Computed values

La3Y2Co2 [C2/m] was studied in DFT-r2SCAN, where its avg. spin mag. moment per Co integration sphere equals 1.36 μB.